First-principles data

crystal & symmetry & method & resistivity times mean free path along worst axis [×10⁻¹⁶ Ω m²] \\
\hline
MnIrGe$_2$ & C2/m, no. 12 & r²SCAN & 43.8 \\